Compound	Symmetry	System	Theory	Remark	Result
Ge4SeS3	P-1	selenium vacancy	r2SCAN+rVV10 with HSE06 band edges	further charges may be stable	zero phonon line (hole capture at charge -1) 1.05 eV; relaxation energy (hole capture at charge -1) 0.61 eV; mean phonon energy (hole capture at charge -1) 12 meV; lower bound on the Huang Rhys factor (hole capture at charge -1) 49.1; classical barrier to nonradiative capture (hole capture at charge -1) 0.08 eV; emission peak if radiative (hole capture at charge -1) 0.44 eV
Cd5S3Se2	I-4m2	-	PBEsol	-	lowest optical phonon at the zone centre (negative if imaginary) 35.48 cm⁻¹